* trigonal indium gallium aluminum arsenide InGa2Al3As6 in No. 156: PET-OMat-S (machine-learned potential) (remark: without LO-TO splitting) highest optical phonon frequency at Γ 360 cm-1
* rhombohedral Sc-Zn-Al compound Sc2ZnAl3 in No. 166, +1.5% biaxial strain in the (0001) plane, other dimensions held: PET-OMat-S (machine-learned potential) (remark: without LO-TO splitting) highest optical phonon frequency at Γ 409 cm-1
* tetragonal strontium titanium oxide Sr4Ti3O10 in No. 139, +0.8% biaxial strain in the (110) plane: PBEsol (remark: without LO-TO splitting) highest optical phonon frequency at Γ 709 cm-1
* monoclinic GeSSe in No. 11: rVV10 (remark: without LO-TO splitting) highest optical phonon frequency at Γ 317 cm-1
* Hf2FePtSb2 in I-42d: r2SCAN (remark: without LO-TO splitting) highest optical phonon frequency at Γ 262 cm-1
* Ca2HgF6 in Immm, +2.4% biaxial strain in the (001) plane: r2SCAN (remark: without LO-TO splitting) highest optical phonon frequency at Γ 365 cm-1
* L12 MnNi3, -2% uniaxial strain along [001]: r2SCAN (remark: without LO-TO splitting) highest optical phonon frequency at Γ 306 cm-1
* tetragonal KGaGeS4 in No. 82, on the lattice of KGaSnS4: MACE-MPA-0 (machine-learned potential) (remark: without LO-TO splitting) highest optical phonon frequency at Γ 336 cm-1